Computed values

## HfRb<sub>2</sub>O<sub>3</sub> (space group Cmc2<sub>1</sub>, No. 36), (100) slab
r2SCAN meta-GGA results
surface ionisation energy: 3.77 eV